Computed values

trigonal yttrium fluoride [#165], neutral interstitial lithium, 24-atom cell; HSE06 hybrid DFT (remark: doubtful: a hybrid seldom loses a moment, so this one has probably kept a false state from its start); theoretical maximum bandgap in the neighbourhood of the Fermi energy: 9.777 eV; theoretical energy gap between occupied and unoccupied states: 0.000 eV; net spin magnetic moment per cell: 0.000 μB; maximum local spin moment: 0.000 μB